Calculated properties

Crystal, Space group, Method, Result
Li5Mn2Fe3O10, P-1, r²SCAN+U, manganese electric field gradient (Vzz) -1.82 ×10²¹ V/m²; quadrupole asymmetry parameter for manganese 0.70; magnitude of e²qQ/h at the Mn site 14.5 MHz; highest zero-field quadrupole resonance frequency of the Mn nuclei 4.03 MHz
KRb2P, Fm-3m, PBEsol, lowest zone-center optical phonon frequency (negative if imaginary) 62.85 cm-1; linear birefringence (e-ray index minus o-ray index) 0.000